[the study of doping limits (r²SCAN, against HSE06's band edges)] YCuTh₂O₅Se (space group P4/nmm, No. 129): p-type doping limit above the VBM = 0.21 eV
[the study of doping limits (r²SCAN, against HSE06's band edges)] RhTaO₄ (space group Pnc2, No. 30): p-type doping limit above the VBM = 0.61 eV, n-type doping limit below the conduction band minimum = 1.27 eV, lower of the two doping limits, each measured into the gap from its band edge = 0.61 eV